Computed values

| formula | symmetry | case | functional | remark | result |
|---|---|---|---|---|---|
| Mg6CdIn | No. 187 | - | r2SCAN meta-GGA | - | interband ε2 (3 eV) 4.8; interband ε2 (5 eV) 0.80 |
| tetragonal Si3Ge(112) [diamond structure (110)] covered by tetragonal Zr3Te(110) | - | - | r2SCAN+rVV10 with HSE06 band edges | this method failed a lab check: a barrier's change between two metals on one substrate | electron barrier 0.39 eV; hole barrier 0.43 eV |
| MgIn2Ge | No. 123 | - | r2SCAN meta-GGA | - | resistivity times mean free path along worst axis 8.64 ×10⁻¹⁶ Ω m² |
| TaSi | No. 198 | - | r2SCAN meta-GGA | - | formation energy -0.5 eV/atom |
| Sr2V0.25Ru0.75O4 | No. 139 | disordered solid solution | HSE06 hybrid DFT | One of its two starts of the spins gave no result, and may have been far lower, so its energies are only upper limits | calculated band gap 1.1 eV |
| NbMo | Pm-3m | - | r2SCAN meta-GGA | - | bulk modulus 226 GPa |
| Rb2PdTe2 | No. 71 | - | r2SCAN+rVV10 | - | mean Bader basin volume (Rb) 29.5 Å³; mean Bader basin volume (Pd) 25.7 Å³; mean Bader basin volume (Te) 44.1 Å³ |
| Y4Al4O11 | No. 6 | - | r2SCAN meta-GGA | signs depend on the cell's orientation | ions' part of the Pockels coefficient (r11) -5.06 pm/V; ions' part of the Pockels coefficient (r33) 3.21 pm/V; ions' part of the Pockels coefficient (r31) -1.74 pm/V; ions' part of the Pockels coefficient (r51) 0.26 pm/V; ions' part of the Pockels coefficient (r13) -0.12 pm/V; ions' part of the Pockels coefficient (r53) -0.39 pm/V |
| Ba2Zn(BO3)2 | C2/m | - | r2SCAN meta-GGA | - | binding energy of a hydrogen-like donor 96.78 meV; orbital radius of a hydrogen-like donor 7.1 Å; static permittivity that screens a point charge 11.0 |
| NaBeAs | P63/mmc | +1% biaxial strain in the (10-10) plane | HSE06 hybrid DFT | - | calculated band gap 1.9 eV |
| inverse spinel Ni2FeS4 | No. 74 | - | r2SCAN meta-GGA | - | electrons per atom (filled shells, Ni 3d) 8.6; band centre from the Fermi level (filled shells, Ni 3d) -2.48 eV; electrons per atom (filled shells, Fe 3d) 6.6; band centre from the Fermi level (filled shells, Fe 3d) -2.51 eV; electrons per atom (filled shells, S 3p) 4.5; band centre from the Fermi level (filled shells, S 3p) -4.49 eV |
| CsCOF3 | P21/c | - | HSE06+D3 | - | calculated least direct gap 8.03 eV; density 3.35 g/cm³; energy above competing phases -21 meV/atom |
| CrP2Se6 | No. 146 | temp. 600 K | r2SCAN+rVV10 | metallic, and in good metals electrons carry most of the heat; the lattice part leaves out scattering by electrons, so may be too high | lattice thermal conductivity within one 100 nm grain (a) 1.7 W/(m K); lattice thermal conductivity within one 100 nm grain (b) 1.7 W/(m K); lattice thermal conductivity within one 100 nm grain (c) 0.37 W/(m K) |
| CoRh5Ir2 | No. 139 | - | r2SCAN + spin-orbit coupling | - | orbital moments (spins along a, Co) 0.069 μB; orbital moments (spins along a, Ir) 0.001 μB |
| Ba3ZnNb2O9 | P-3m1 | Li on Zn's site, in the growth that favours it most | r2SCAN with HSE06 band edges | - | formation energy with Fermi level at valence band top (charge -1) 1.91 eV |
| RhSc2AlS6 | No. 148 | - | DFT (PBEsol) | - | mean electron effective mass 1.12 m_e |